Calculated properties

| Crystal | Space group | Method | Total spin moment [μB per formula unit] |
|---|---|---|---|
| Nb5Tc3O23 | R3 | r²SCAN | 0.00 |
| ruthenium iridium beryllium silicide RuIr₃BeSi₂ | Pnma | r²SCAN | 0.00 |
| Ba2 Cl17 P1 Zr6 | I4/m | r2SCAN+rVV10 | 0.00 |
| H6 Rb2 Si1 | Fm3̄m | r²SCAN | 0.00 |
| magnesium tantalum oxide MgTaO₃ | Pnma | r²SCAN | 0.00 |
| sodium neptunium vanadium sulfide Na₄Np₃VS₈ | R3̄m | r²SCAN | 8.0 |
| L12 ZrAl₃ | Pm3̄m | r2SCAN+rVV10 | 0.00 |
| rubidium lithium manganese chloride Rb₃LiMn₂Cl₉ | P3̄m1 | r2SCAN+U+rVV10 | 9.0 |